First-principles data

| Crystal | Symmetry | Theory | Result |
|---|---|---|---|
| Hf4 Ti1 Zn1 | P4/mmm, tetragonal | DFT-r2SCAN | energy above hull (E$_{hull}$) 52 meV per atom; cohesion energy 5.32 eV/atom; density of states at the Fermi level 0.84 per eV per atom; γ$_{band}$ 11.88 mJ/(mol K²); ρ$_{calc}$ 11.27 g/cm3; energy of formation including the spin-orbit interaction -0.057 eV/atom |
| Fe4 Pd1 Rh3 | P4/mmm, tetragonal | DFT-r2SCAN | energy above hull (E$_{hull}$) 45 meV per atom; cohesion energy 5.06 eV/atom; density of states at the Fermi level 0.73 per eV per atom; γ$_{band}$ 13.68 mJ/(mol K²); ρ$_{calc}$ 9.79 g/cm3 |
| LaYRu2Zn | Imm2 | DFT-r2SCAN | energy above hull (E$_{hull}$) 66 meV per atom; cohesion energy 4.73 eV/atom; density of states at the Fermi level 0.53 per eV per atom; γ$_{band}$ 6.25 mJ/(mol K²); ρ$_{calc}$ 7.97 g/cm3 |
| Au5 Cu6 Zn1 | Immm, orthorhombic | DFT-r2SCAN | energy above hull (E$_{hull}$) 15 meV per atom; cohesion energy 3.56 eV/atom; density of states at the Fermi level 0.27 per eV per atom; γ$_{band}$ 7.7 mJ/(mol K²); ρ$_{calc}$ 13.9 g/cm3; energy of formation including the spin-orbit interaction -0.080 eV/atom |
| Ga1 Mn2 Pd8 | Immm, orthorhombic | DFT-r2SCAN | energy above hull (E$_{hull}$) 99 meV per atom; cohesion energy 4.17 eV/atom; density of states at the Fermi level 0.46 per eV per atom; γ$_{band}$ 11.9 mJ/(mol K²); ρ$_{calc}$ 10.25 g/cm3 |
| Co6 Mo1 Ta1 | P-6m2, hexagonal | DFT-r2SCAN | energy above hull (E$_{hull}$) 73 meV per atom; cohesion energy 5.23 eV/atom; density of states at the Fermi level 0.57 per eV per atom; γ$_{band}$ 10.64 mJ/(mol K²); ρ$_{calc}$ 11.12 g/cm3; energy of formation including the spin-orbit interaction 0.010 eV/atom |
| Ga1 Pt3 V12 | Pmmm, orthorhombic | DFT-r2SCAN | energy above hull (E$_{hull}$) 0.0 meV per atom; cohesion energy 5.19 eV/atom; density of states at the Fermi level 0.94 per eV per atom; γ$_{band}$ 35.5 mJ/(mol K²); ρ$_{calc}$ 9.59 g/cm3; energy of formation including the spin-orbit interaction -0.450 eV/atom |
| Ba2 O6 Sb1 Sn1 | Fm-3m, cubic | DFT-r2SCAN | energy above hull (E$_{hull}$) 57 meV per atom; cohesion energy 5.00 eV/atom; density of states at the Fermi level 0.08 per eV per atom; γ$_{band}$ 1.9 mJ/(mol K²); ρ$_{calc}$ 6.90 g/cm3; energy of formation including the spin-orbit interaction -2.301 eV/atom |
| Ba3Ca2Bi4 | C2/m | r2SCAN+rVV10 | energy above hull (E$_{hull}$) 70 meV per atom; cohesion energy 3.44 eV/atom; density of states at the Fermi level 0.25 per eV per atom; γ$_{band}$ 5.22 mJ/(mol K²); ρ$_{calc}$ 6.13 g/cm3; energy of formation including the spin-orbit interaction -1.067 eV/atom |
| Mg2PtAg | Fm-3m | DFT-r2SCAN | energy above hull (E$_{hull}$) 0.0 meV per atom; cohesion energy 3.58 eV/atom; density of states at the Fermi level 0.30 per eV per atom; γ$_{band}$ 2.84 mJ/(mol K²); ρ$_{calc}$ 8.81 g/cm3; energy of formation including the spin-orbit interaction -0.560 eV/atom |
| Cu4 Ni1 Zn15 | P4/mmm, tetragonal | DFT-r2SCAN | energy above hull (E$_{hull}$) 49 meV per atom; cohesion energy 2.19 eV/atom; density of states at the Fermi level 0.21 per eV per atom; γ$_{band}$ 9.8 mJ/(mol K²); ρ$_{calc}$ 8.27 g/cm3 |
| Al3 Hf1 Pd12 | P4/mmm, tetragonal | DFT-r2SCAN | energy above hull (E$_{hull}$) 32 meV per atom; cohesion energy 4.83 eV/atom; density of states at the Fermi level 0.62 per eV per atom; γ$_{band}$ 23.4 mJ/(mol K²); ρ$_{calc}$ 10.74 g/cm3; energy of formation including the spin-orbit interaction -0.681 eV/atom |